Task: estimate the MACE-MPA-0 (machine-learned potential) result for Pt₃Cd₃Ga₂ (Pmm2, no. 25).
Answer: unit cell volume 147.6 Å³, number of formula units Z 1 and volume per atom 18.45 Å³

Q: What does HISS give for Al₂MoNi (Cmmm, no. 65)?
A: The cell volume is 105.7 Å³, the number of formula units Z is 2 and the volume per atom is 13.21 Å³.

Task: estimate the DFT-r2SCAN result for Y2AlBN4 (Cm).
Answer: conventional cell volume 211.3 Å³ and number of formula units Z 2

Q: What does DFT-r2SCAN give for Ti7W6 (R-3m)?
A: The cell volume V (hexagonal axes, Z = 3) is 662.3 Å³.